DFT results

LaGdPt2Bi2 in P-4m2, no. 115; PW91+U (remark: another spin order may be lower); magnetic moment per formula unit: 7.02 μB
S3O8 in P1, no. 1; r2SCAN+rVV10; total spin moment: 0.00 μB/formula unit